Task: estimate the r²SCAN result for Sc2CrRu5B2 (P4/mbm).
Answer: mean atoms-in-molecules (AIM) charge on Sc 1.58 e, mean atoms-in-molecules (AIM) charge on Cr 0.69 e, mean atoms-in-molecules (AIM) charge on Ru -0.63 e and mean atoms-in-molecules (AIM) charge on B -0.35 e

Task: estimate the r2SCAN+rVV10 result for C20H20Br2CuN4O4 (P-1, no. 2).
Answer: mean atoms-in-molecules (AIM) charge on N -1.35 e, mean atoms-in-molecules (AIM) charge on H 0.11 e, mean atoms-in-molecules (AIM) charge on Cu 1.02 e, mean atoms-in-molecules (AIM) charge on C 0.42 e, mean atoms-in-molecules (AIM) charge on O -1.25 e and mean atoms-in-molecules (AIM) charge on Br -0.59 e

Q: What does r2SCAN+rVV10 give for Cs2Lu7CCl18 (R-3, no. 148)?
A: The mean atoms-in-molecules (AIM) charge on Cs is 0.89 e, the mean atoms-in-molecules (AIM) charge on Lu is 2.01 e, the mean atoms-in-molecules (AIM) charge on C is -2.38 e and the mean atoms-in-molecules (AIM) charge on Cl is -0.75 e.

Task: estimate the r²SCAN result for La4Sb3O4 (Amm2, no. 38).
Answer: mean atoms-in-molecules (AIM) charge on La 1.98 e, mean atoms-in-molecules (AIM) charge on Sb -0.82 e and mean atoms-in-molecules (AIM) charge on O -1.37 e

Q: What does r²SCAN give for BaIr2GaGe (P4/nmm)?
A: The mean atoms-in-molecules (AIM) charge on Ba is 1.25 e, the mean atoms-in-molecules (AIM) charge on Ir is -1.02 e, the mean atoms-in-molecules (AIM) charge on Ga is 0.53 e and the mean atoms-in-molecules (AIM) charge on Ge is 0.25 e.

Q: What does r²SCAN give for CuSnF5 (C2/c, no. 15)?
A: The mean atoms-in-molecules (AIM) charge on Cu is 0.96 e, the mean atoms-in-molecules (AIM) charge on Sn is 2.77 e and the mean atoms-in-molecules (AIM) charge on F is -0.75 e.

Task: estimate the r²SCAN result for Sc4RhAg3 (P4/mmm).
Answer: mean atoms-in-molecules (AIM) charge on Sc 1.55 e, mean atoms-in-molecules (AIM) charge on Rh -1.83 e and mean atoms-in-molecules (AIM) charge on Ag -1.46 e

Task: estimate the r²SCAN result for BaNi4As2 (R-3m).
Answer: mean atoms-in-molecules (AIM) charge on Ba 1.19 e, mean atoms-in-molecules (AIM) charge on Ni 0.01 e and mean atoms-in-molecules (AIM) charge on As -0.62 e

Task: estimate the r²SCAN result for MgFeAs (P4/nmm).
Answer: mean atoms-in-molecules (AIM) charge on Mg 1.63 e, mean atoms-in-molecules (AIM) charge on Fe 0.18 e and mean atoms-in-molecules (AIM) charge on As -1.81 e

Q: What does r²SCAN give for YNi2Si (P6_3/mmc, no. 194)?
A: The mean atoms-in-molecules (AIM) charge on Y is 1.73 e, the mean atoms-in-molecules (AIM) charge on Ni is -0.79 e and the mean atoms-in-molecules (AIM) charge on Si is -0.16 e.

Task: estimate the r²SCAN result for Sc2CuAuC (P4/mmm, no. 123).
Answer: mean atoms-in-molecules (AIM) charge on Sc 1.68 e, mean atoms-in-molecules (AIM) charge on Cu 0.10 e, mean atoms-in-molecules (AIM) charge on Au -1.68 e and mean atoms-in-molecules (AIM) charge on C -1.78 e

Q: What does r2SCAN+rVV10 give for C15H10ClFO (P-1, no. 2)?
A: The mean atoms-in-molecules (AIM) charge on C is 0.09 e, the mean atoms-in-molecules (AIM) charge on H is 0.09 e, the mean atoms-in-molecules (AIM) charge on O is -1.19 e, the mean atoms-in-molecules (AIM) charge on Cl is -0.24 e and the mean atoms-in-molecules (AIM) charge on F is -0.69 e.

Q: What does r²SCAN give for Ni6Zn5In (Immm)?
A: The mean atoms-in-molecules (AIM) charge on Ni is -0.25 e, the mean atoms-in-molecules (AIM) charge on Zn is 0.23 e and the mean atoms-in-molecules (AIM) charge on In is 0.39 e.

Q: What does r²SCAN give for La2Pt4InSb3 (P-4m2)?
A: The mean atoms-in-molecules (AIM) charge on La is 1.64 e, the mean atoms-in-molecules (AIM) charge on Pt is -1.16 e, the mean atoms-in-molecules (AIM) charge on In is 0.56 e and the mean atoms-in-molecules (AIM) charge on Sb is 0.27 e.

Task: estimate the r²SCAN result for CaAgIrF6 (P-31c, no. 163).
Answer: mean atoms-in-molecules (AIM) charge on Ag 0.83 e, mean atoms-in-molecules (AIM) charge on Ca 1.70 e, mean atoms-in-molecules (AIM) charge on Ir 1.70 e and mean atoms-in-molecules (AIM) charge on F -0.71 e

Q: What does r²SCAN give for Pa2NHSe2 (Ibam, no. 72)?
A: The mean atoms-in-molecules (AIM) charge on Pa is 2.20 e, the mean atoms-in-molecules (AIM) charge on N is -1.59 e, the mean atoms-in-molecules (AIM) charge on H is -0.63 e and the mean atoms-in-molecules (AIM) charge on Se is -1.09 e.

Task: estimate the r2SCAN+rVV10 result for RbLiBi2Se4 (Cmcm, no. 63).
Answer: mean atoms-in-molecules (AIM) charge on Rb 0.81 e, mean atoms-in-molecules (AIM) charge on Li 0.87 e, mean atoms-in-molecules (AIM) charge on Bi 1.18 e and mean atoms-in-molecules (AIM) charge on Se -1.01 e

Task: estimate the r2SCAN+rVV10 result for PbGa2Br2Cl2 (C2/m, no. 12).
Answer: mean atoms-in-molecules (AIM) charge on Pb 1.27 e, mean atoms-in-molecules (AIM) charge on Ga 0.69 e, mean atoms-in-molecules (AIM) charge on Br -0.62 e and mean atoms-in-molecules (AIM) charge on Cl -0.71 e

Q: What does r²SCAN give for YPdGe2 (R-3m, no. 166)?
A: The mean atoms-in-molecules (AIM) charge on Y is 1.67 e, the mean atoms-in-molecules (AIM) charge on Pd is -0.73 e and the mean atoms-in-molecules (AIM) charge on Ge is -0.47 e.

Q: What does r2SCAN+rVV10 give for CaBr2·4H2O (P-1, no. 2)?
A: The mean atoms-in-molecules (AIM) charge on Ca is 1.65 e, the mean atoms-in-molecules (AIM) charge on O is -1.26 e, the mean atoms-in-molecules (AIM) charge on H is 0.61 e and the mean atoms-in-molecules (AIM) charge on Br is -0.74 e.

Task: estimate the r²SCAN result for CuGaAl (P4/nmm, no. 129).
Answer: mean atoms-in-molecules (AIM) charge on Cu -1.73 e, mean atoms-in-molecules (AIM) charge on Ga 0.14 e and mean atoms-in-molecules (AIM) charge on Al 1.59 e

Q: What does r2SCAN+rVV10 give for NiPSe4 (C2/m)?
A: The mean atoms-in-molecules (AIM) charge on Ni is 0.51 e, the mean atoms-in-molecules (AIM) charge on P is 0.50 e and the mean atoms-in-molecules (AIM) charge on Se is -0.25 e.

Q: What does r2SCAN+U+rVV10 give for V3SI7 (Cm)?
A: The mean atoms-in-molecules (AIM) charge on V is 1.44 e, the mean atoms-in-molecules (AIM) charge on S is -0.98 e and the mean atoms-in-molecules (AIM) charge on I is -0.48 e.

Q: What does r²SCAN give for MgTiPd14 (P4/mmm, no. 123)?
A: The mean atoms-in-molecules (AIM) charge on Mg is 1.62 e, the mean atoms-in-molecules (AIM) charge on Ti is 1.62 e and the mean atoms-in-molecules (AIM) charge on Pd is -0.23 e.

Task: estimate the r²SCAN result for CrCoSi (Pnma).
Answer: mean atoms-in-molecules (AIM) charge on Cr 0.86 e, mean atoms-in-molecules (AIM) charge on Co -0.76 e and mean atoms-in-molecules (AIM) charge on Si -0.10 e

Q: What does r²SCAN give for ScInO3 (P6_3/mmc, no. 194)?
A: The mean atoms-in-molecules (AIM) charge on Sc is 2.07 e, the mean atoms-in-molecules (AIM) charge on In is 1.96 e and the mean atoms-in-molecules (AIM) charge on O is -1.34 e.

Q: What does r2SCAN+rVV10 give for Ba2PdAsH (P2_1/m, no. 11)?
A: The mean atoms-in-molecules (AIM) charge on Ba is 1.27 e, the mean atoms-in-molecules (AIM) charge on Pd is -0.61 e, the mean atoms-in-molecules (AIM) charge on As is -1.40 e and the mean atoms-in-molecules (AIM) charge on H is -0.53 e.

Task: estimate the r²SCAN result for Ba2AlIr3O12 (R-3m, no. 166).
Answer: mean atoms-in-molecules (AIM) charge on Ba 1.69 e, mean atoms-in-molecules (AIM) charge on Al 2.60 e, mean atoms-in-molecules (AIM) charge on Ir 2.24 e and mean atoms-in-molecules (AIM) charge on O -1.06 e

Q: What does r²SCAN give for CsGdP4O12 (P2_1/c, no. 14)?
A: The mean atoms-in-molecules (AIM) charge on Cs is 0.91 e, the mean atoms-in-molecules (AIM) charge on Gd is 2.36 e, the mean atoms-in-molecules (AIM) charge on P is 3.87 e and the mean atoms-in-molecules (AIM) charge on O is -1.56 e.

Task: estimate the r²SCAN result for Cu3PSe3S (Cm, no. 8).
Answer: mean atoms-in-molecules (AIM) charge on Cu 0.47 e, mean atoms-in-molecules (AIM) charge on P 0.61 e, mean atoms-in-molecules (AIM) charge on Se -0.44 e and mean atoms-in-molecules (AIM) charge on S -0.70 e

Q: What does r²SCAN give for PdCu3Au3 (R-3, no. 148)?
A: The mean atoms-in-molecules (AIM) charge on Pd is -0.13 e, the mean atoms-in-molecules (AIM) charge on Cu is 0.28 e and the mean atoms-in-molecules (AIM) charge on Au is -0.24 e.

Q: What does r2SCAN+rVV10 give for C14H8BrFe2NO6S2 (P-1, no. 2)?
A: The mean atoms-in-molecules (AIM) charge on Br is -0.09 e.